DFT results

Mn2Co2RhPtAl2 in P-4m2 by r2SCAN + SOC -> Rh orbital moment for magnetization along the c axis -0.009 μ_B, Pt orbital moment for magnetization along the c axis 0.023 μ_B, m_orb(Rh) for M ∥ a -0.009 μ_B, m_orb(Pt) for M ∥ a 0.024 μ_B
monoclinic MnNbS₄ in P2/m, #10 by r2SCAN + SOC -> Nb orbital magnetic moment (spin quantization axis along b) -0.010 μ_B